{"compound": "Os2TiGe", "space_group": "Fm-3m, No. 225", "method": "MACE-MPA-0 (machine-learned potential)", "unit cell volume (16 atoms) [Å³]": 228.7, "volume per atom [Å³]": 14.29}
{"compound": "NaLuP2O6", "space_group": "R3", "method": "DFT-PBEsol", "unit-cell volume (hexagonal axes) [Å³]": 416.6, "number of formula units Z": 3, "volume per atom [Å³]": 13.89}
{"compound": "15R-ZnS", "space_group": "R3m", "method": "DFT-r2SCAN", "cell volume V (hexagonal axes) [Å³]": 587.2, "number of formula units Z": 15, "volume per atom [Å³]": 19.57}
{"compound": "spinel In2CdO4", "space_group": "Fd-3m, No. 227", "method": "PET-OMat-S (machine-learned potential)", "conventional cell volume [Å³]": 813.2, "number of formula units Z": 8}
{"compound": "ScCa2LiSe4", "space_group": "P2/m, No. 10", "method": "DFT-r2SCAN", "volume of the conventional unit cell (8 atoms) [Å³]": 185.6}
{"compound": "Hg6GeS8", "space_group": "P-42m, No. 111", "method": "r2SCAN+rVV10", "cell volume (15 atoms) [Å³]": 376.6}
{"compound": "NaTlS2", "space_group": "P-6m2", "method": "PET-OMAD-S (machine-learned potential)", "conventional cell volume [Å³]": 103.0, "number of atoms in the cell": 4}
{"compound": "Sn2Pd2CuAg3", "space_group": "Pm, No. 6", "method": "DFT-r2SCAN", "cell volume [Å³]": 135.9, "number of formula units Z": 1}